Computed values

1. HfNb2C3 (space group P-3m1): MS1 unit cell volume 162.7 Å³, number of formula units Z 2, volume per atom 13.56 Å³
2. monoclinic CoAu2CuSn2 (space group C2/m): GGA-PBEsol conventional cell volume 206.4 Å³, number of atoms in the cell 12, volume per atom 17.20 Å³